| formula | symmetry | system | measured | functional | remark | result |
|---|---|---|---|---|---|---|
| Rh3Zn2Sn | P4/mmm | - | - | r2SCAN | - | energy above the ground-state hull 73 meV/atom; cohesive energy (E_coh) 4.22 eV per atom; electronic density of states at the Fermi level N(EF) 0.24 per eV per atom; unenhanced Sommerfeld coefficient γ 3.48 mJ/(mol K²); D_calc 10.73 g/cc; heat of formation with spin-orbit effects included -0.467 eV per atom |
| Tl5AmS4 | C2/m | - | - | r²SCAN+rVV10 | - | energy above the ground-state hull 24 meV/atom; cohesive energy (E_coh) 3.48 eV per atom; electronic density of states at the Fermi level N(EF) 0.20 per eV per atom; unenhanced Sommerfeld coefficient γ 4.6 mJ/(mol K²); D_calc 8.09 g/cc; heat of formation with spin-orbit effects included -0.762 eV per atom |
| ZrP | Fm-3m | - | - | r2SCAN | - | mean coefficient of linear thermal expansion at T = 300 K 8.853 ppm/K; Gruneisen gamma at 300 K 1.866; molar heat capacity at constant pressure and 300 K 45.84 J/(mol K); entropy (298.15 K) 54.40 J/(mol K) |
| amorphous SiO2-BaO (28 mol% BaO, balance SiO2) | - | - | - | r²SCAN+rVV10 | a learned potential made the glass | vibrational entropy at 300 K 2.20 k_B per atom; vibrational zero-point energy 90.7 meV/atom |
| Ti2Ni3Pt3 | Pmmm | - | - | r2SCAN | - | energy above the ground-state hull 5 meV/atom; cohesive energy (E_coh) 5.78 eV per atom; electronic density of states at the Fermi level N(EF) 0.18 per eV per atom; unenhanced Sommerfeld coefficient γ 3.36 mJ/(mol K²); D_calc 13.37 g/cc; heat of formation with spin-orbit effects included -0.732 eV per atom |
| Eu5Sn3S12 | Pmc21 | - | density = 5.46 g/cm³ (orthorhombic, from X-ray cell) | r2SCAN | - | energy above the ground-state hull 0.0 meV/atom; cohesive energy (E_coh) 4.35 eV per atom; electronic density of states at the Fermi level N(EF) 1.05 per eV per atom; unenhanced Sommerfeld coefficient γ 49.4 mJ/(mol K²); D_calc 5.40 g/cc; heat of formation with spin-orbit effects included -1.544 eV per atom |
| Y4Zn3In | R-3m | - | - | r²SCAN, harmonic | - | phonon entropy at 298 K calculated with r2SCAN 336.8 J/(mol K); ω_max(Γ) (r2SCAN, no LO-TO splitting) 159 cm^-1; frequency of the most unstable phonon mode from r2SCAN (negative, or 0 if all modes are stable) 0 cm^-1; lowest optical phonon frequency ω_opt(Γ) in r2SCAN (< 0 if imaginary) 78 cm^-1; avg. phonon freq. (DFT, r2SCAN) 113 cm^-1; r2SCAN ZPE 21.0 meV/atom |
| amorphous Ge5S81Te14 | - | - | - | r²SCAN+rVV10 | a learned potential made the glass | vibrational entropy at 300 K 4.21 k_B per atom; vibrational zero-point energy 38.8 meV/atom |
| MgAl2TeSe3 | P1 | - | - | r²SCAN+rVV10 | - | CV,m at 50 K 53.9 J/(mol K); CV,m at 100 K 98.7 J/(mol K); CV,m at 200 K 143.5 J/(mol K); CV,m at 298 K 158.9 J/(mol K); CV,m at 600 K 170.1 J/(mol K); CV,m at 1000 K 172.9 J/(mol K) |
| Ti3MoSi2 | Fmm2 | - | - | PBEsol+DMFT | - | electronic specific heat coefficient Cel/T 12.822 mJ/(mol K²) |
| RhCo | P4mm | (110)-oriented surface, 3.7 Å film | - | PBEsol+DMFT | - | electronic specific heat coefficient Cel/T 60.60 mJ/(mol K²) |
| Be4CdSSe4 | Imm2 | - | - | PBEsol | - | wavenumber of the lowest-lying optical phonon at the Brillouin zone centre (negative if imaginary) 61.20 cm^-1; mean high-frequency relative permittivity 6.296; mean coefficient of linear thermal expansion at T = 300 K 6.541 ppm/K; Gruneisen gamma at 300 K 0.783; molar heat capacity at constant pressure and 300 K 206.2 J/(mol K); entropy (298.15 K) 248.7 J/(mol K) |